Computed values

Q: What does r²SCAN give for tetragonal Y-Pd-Ga compound YPd5Ga2 (space group I4/mmm, tetragonal)?
A: The wavelength (dip in reflectance) is 540 nm and the reflectance (dip in reflectance) is 47 %.

Task: estimate the r²SCAN result for hexagonal zirconium nickel aluminum germanide Zr3NiAl3Ge2 (space group P-62m, hexagonal).
Answer: unscreened plasma energy of free electrons 2.64 eV, least unscreened plasma energy over polarisations 1.77 eV, lowest plasmon 17.26 eV, sunlight absorbed by an opaque piece 47 %, daylight through a 10 nm film 24 % and width of hyperbolic range 0.00 eV

Task: estimate the r2SCAN+U result for NaMgUCl6 (space group P-31c).
Answer: magnetisation 0.14 T

Q: What does r²SCAN give for monoclinic scandium tin germanide Sc2SnGe (space group P21/m, monoclinic)?
A: The absorption of a small sphere in water (400 to 700 nm) is 13 μm²/μm³ and the absorption of a small sphere in water (700 to 1350 nm) is 7.3 μm²/μm³.

Task: estimate the r2SCAN with HSE06 band edges result for an Er vacancy (V_{Er}) in erbium pyrogermanate (Er2Ge2O7).
Answer: emission width at 300 K (electron capture at charge -2) 0.74 eV

Task: estimate the r²SCAN result for the (010) surface of orthorhombic hafnium monosilicide (space group Cmcm, orthorhombic) (Si-terminated, with Hf beneath).
Answer: tensile surface stress averaged over directions 2.3 N/m

Task: estimate the r²SCAN result for A15 Mo3Ga.
Answer: superconducting gap 0.10 meV, London penetration depth 54 nm, coherence length 700 nm, Sommerfeld coefficient with phonon enhancement 6.1 mJ/(K² mol of formula units), states of both spins at Fermi level 0.45 per eV per atom and plasma energy 4.3 eV

Task: estimate the r²SCAN result for orthorhombic Ba-Rh-Zn compound BaRhZn4 (space group Pmma, orthorhombic).
Answer: permittivity at 633 nm (ε1) -7.8 and permittivity at 633 nm (ε2) 13

Q: What does r²SCAN give for tetragonal barium silver silicide BaAg2Si2 (space group P4/nmm, tetragonal)?
A: The energy of formation is -0.2 eV/atom.

Q: What does r²SCAN give for HfTiAu6 (space group C2/m)?
A: The resistivity times mean free path along worst axis is 28.5 ×10⁻¹⁶ Ω m².

Task: estimate the PET-OMat-S (machine-learned potential) result for tetragonal W-Zn compound W8Zn (space group I4/mmm, tetragonal).
Answer: elastic constant C44 109.2 GPa, Poisson's ratio (Hill average) 0.337, longitudinal speed of sound in a polycrystal 4.640 km/s, transverse speed of sound in a polycrystal 2.301 km/s and elastic Debye temperature 304.9 K

Q: What does r²SCAN give for hexagonal barium palladium arsenide BaPd6As4 (space group P-6m2, hexagonal)?
A: The resistivity times mean free path along worst axis is 18.0 ×10⁻¹⁶ Ω m².